Computed values

When Sn2Ge2O7 (P-1) is calculated with r2SCAN+rVV10, the unit-cell volume (Z = 4) is 590.5 Å³.
We ran DFT-r2SCAN on K2Na3Cl5 (I4/mmm) and found that its unit-cell volume (20 atoms) is 521.8 Å³ and its volume per atom is 26.09 Å³.
When hexagonal xenon (P63/mmc, no. 194) is calculated with r2SCAN+D4+SOC, the unit-cell volume (2 atoms) is 124.4 Å³.
When cubic Ti2MoCr (F-43m, no. 216) is calculated with DFT-r2SCAN, the unit-cell volume is 241.9 Å³ and the number of atoms in the cell is 16.
We ran DFT-PBEsol on monoclinic BaTa2S6 (C2/m, no. 12) and found that its unit-cell volume is 472.7 Å³ and its number of atoms in the cell is 18.
We ran GFN1-xTB (tight binding) on trigonal Ga2Al2NP3 (P3m1, no. 156) and found that its unit-cell volume (Z = 1) is 157.9 Å³ and its volume per atom is 19.73 Å³.
We ran HSEsol on rhombohedral Ca8Ga12O25(O2) (R3m, no. 160) and found that its unit-cell volume (hexagonal axes) is 2164 Å³ and its number of atoms in the cell is 141.
We ran DFT-PBEsol on orthorhombic InAu2Bi (Pmma, no. 51) and found that its unit-cell volume is 189.5 Å³, its number of formula units Z is 2 and its volume per atom is 23.69 Å³.
When orthorhombic ZrTa4C5 (Immm, no. 71) is calculated with PET-OMAD-S (machine-learned potential), the unit-cell volume (20 atoms) is 224.6 Å³.
We ran PET-MAD-S 1.6 (machine-learned potential) on Chevrel-phase LiMo6Se8 (R-3) and found that its unit-cell volume (hexagonal axes, 45 atoms) is 942.0 Å³.
When tetragonal KNa2AuO2 (I4mm, no. 107) is calculated with PBEsol+D4, the unit-cell volume (12 atoms) is 214.3 Å³.
When tetragonal AlNbRu6 (P4/mmm, no. 123) is calculated with DFT-r2SCAN, the unit-cell volume (Z = 1) is 113.2 Å³ and the volume per atom is 14.15 Å³.
When triclinic Pt3RhO5 (P1, no. 1) is calculated with DFT-r2SCAN, the unit-cell volume (18 atoms) is 223.4 Å³.
We ran DFT-r2SCAN on orthorhombic CdSc2O4 (Cmcm, no. 63) and found that its unit-cell volume is 328.7 Å³ and its number of atoms in the cell is 28.
We ran DFT-r2SCAN on tetragonal scheelite bismuth orthovanadate and found that its unit-cell volume is 304.8 Å³ and its number of formula units Z is 4.
We ran r2SCAN+rVV10 on palmierite-type Ba3Nb2O8 and found that its unit-cell volume (hexagonal axes) is 668.1 Å³ and its number of atoms in the cell is 39.
When hexagonal TaCu3 (P-6m2, no. 187) is calculated with PET-OMat-S (machine-learned potential), the unit-cell volume (4 atoms) is 55.61 Å³ and the volume per atom is 13.90 Å³.
We ran DFT-PBE on LaCuSi (P63/mmc) and found that its unit-cell volume (Z = 2) is 129.8 Å³ and its volume per atom is 21.63 Å³.
We ran DFT (LDA) on orthorhombic HfTi3N2 (Imma, no. 74) and found that its unit-cell volume is 301.2 Å³ and its number of formula units Z is 4.
We ran DFT-r2SCAN on HfGa2F8 (C2/m) and found that its unit-cell volume (Z = 2) is 304.8 Å³.
When trigonal TaNb3C2Sb2 (P3m1, no. 156) is calculated with r2SCAN+SOC, the unit-cell volume is 127.3 Å³ and the number of formula units Z is 1.
When rhombohedral MgZnO2 (R3m, no. 160) is calculated with DFT (LDA), the unit-cell volume (hexagonal axes) is 275.5 Å³, the number of formula units Z is 6 and the volume per atom is 11.48 Å³.
We ran DFT-PBEsol on monoclinic Ga5AlSb6 (Cm, no. 8) and found that its unit-cell volume is 689.1 Å³ and its number of formula units Z is 2.
When Sr2SiO4 (I4/mmm) is calculated with DFT-PBEsol, the unit-cell volume is 166.2 Å³ and the number of formula units Z is 2.
When trigonal HgZn2 (P-3m1, no. 164) is calculated with DFT-r2SCAN, the unit-cell volume is 53.85 Å³ and the number of atoms in the cell is 3.
We ran MACE-MPA-0 (machine-learned potential) on rock-salt CdTe (Fm-3m) and found that its unit-cell volume is 231.9 Å³ and its number of atoms in the cell is 8.
We ran DFT-r2SCAN on orthorhombic Cu2BiSbS4 (Pmn21, no. 31) and found that its unit-cell volume is 342.8 Å³ and its number of atoms in the cell is 16.
When cubic Se3S (Im-3m, no. 229) is calculated with rev-vdW-DF2, the unit-cell volume is 172.2 Å³ and the number of formula units Z is 2.
When hexagonal Ti4CrAlN2 (P-6m2, no. 187) is calculated with DFT-r2SCAN, the unit-cell volume is 103.9 Å³ and the number of atoms in the cell is 8.
When monoclinic In8P5As3 (Pm, no. 6) is calculated with DFT-PBE, the unit-cell volume is 440.8 Å³ and the number of formula units Z is 1.
We ran DFT-PBEsol on tetragonal TiCu2Al (P4/mmm, no. 123) and found that its unit-cell volume is 53.42 Å³ and its number of atoms in the cell is 4.
When orthorhombic Nb2VO4 (Pbcn, no. 60) is calculated with r2SCAN+U, the unit-cell volume (28 atoms) is 321.7 Å³.